First-principles data

Compound	Space group	Functional	Calculated band gap [eV]
K2UO4	I4/mmm, no. 139	HSE06	3.92